Calculated properties

BaMn2O4 in P2_1/m, No. 11 | r2SCAN+U | cell volume (14 atoms) 195.2 Å³
half-Heusler HfIrAs | DFT-r2SCAN | unit cell volume (Z = 4) 226.0 Å³
C (carbon) in R-3m, No. 166 | DFT (LDA) | volume of the conventional unit cell (hexagonal axes, 12 atoms) 105.8 Å³
ThRu2Ge2 in I4/mmm, No. 139 | DFT-r2SCAN | unit cell volume (10 atoms) 182.2 Å³
PdTl4Pb3 in I4/m | DFT-r2SCAN | conventional cell volume (Z = 4) 919.4 Å³
YSc2InN4 in P4/mmm, No. 123 | DFT-r2SCAN | conventional cell volume 101.3 Å³ | number of formula units Z 1
tetragonal lithium metaborate | DFT-HSE06 | volume of the conventional unit cell (16 atoms) 113.6 Å³
Sr2ScRuO6 in Fm-3m, No. 225 | MACE-MPA-0 (machine-learned potential) (remark: not the ground state) | cell volume V 526.0 Å³ | number of formula units Z 4
LaFeSi in P4/nmm, No. 129 | DFT-PBE | unit-cell volume 120.3 Å³ | number of formula units Z 2
HgCd2Te3 in Cc, No. 9 | DFT-r2SCAN | unit cell volume 847.9 Å³ | number of atoms in the cell 24
ordered WGe0.5Si1.5 in Amm2, No. 38 | PET-OMAD-S (machine-learned potential) | unit cell volume (12 atoms) 165.1 Å³ | volume per atom 13.76 Å³
ordered Rb0.8Na0.2NbO3 in Pm, No. 6 | r2SCANh | cell volume V (50 atoms) 675.0 Å³
BaAu2Sn2 in P4/nmm, No. 129 | PET-OMat-S (machine-learned potential) | volume of the unit cell 272.4 Å³ | number of atoms in the cell 10
CoIn2Te4 in C2, No. 5 | PET-OMat-S (machine-learned potential) | unit cell volume 480.9 Å³ | number of atoms in the cell 14 | volume per atom 34.35 Å³
Pb2ZrHfO6 in P4mm, No. 99 | SevenNet-l3i5 (machine-learned potential) | cell volume V 148.6 Å³ | number of formula units Z 1
Cs3Pa3US8 in R-3m, No. 166 | r2SCAN+rVV10 | conventional cell volume (hexagonal axes) 1389 Å³ | number of formula units Z 3
SbO2(OH) in P-1 | r2SCAN+D4 | conventional cell volume (Z = 2) 112.5 Å³ | volume per atom 11.25 Å³
Ag2MnGeS4 in I-42m, No. 121 | PET-OMat-S (machine-learned potential) (remark: not the ground state) | conventional cell volume 315.4 Å³ | number of formula units Z 2
Cu2TiSe3 in Pmmn, No. 59 | DFT-r2SCAN | unit cell volume (Z = 2) 271.6 Å³
TiRu2Al in P4/mmm, No. 123 | r2SCAN+D3(BJ) | unit cell volume 54.61 Å³ | number of atoms in the cell 4
Sr2CuRhO6 in I4/m, No. 87 | DFT-r2SCAN | cell volume 239.4 Å³ | number of atoms in the cell 20
Tl2PdF3Br in Amm2 | r2SCAN0 | conventional cell volume (Z = 2) 312.3 Å³ | volume per atom 22.31 Å³
Nb3Ag2 in I4/mmm, No. 139 | r2SCAN+rVV10 | volume of the unit cell (10 atoms) 174.7 Å³
ScZrCu2 in Fm-3m, No. 225 | DFT-r2SCAN | cell volume 273.9 Å³ | number of atoms in the cell 16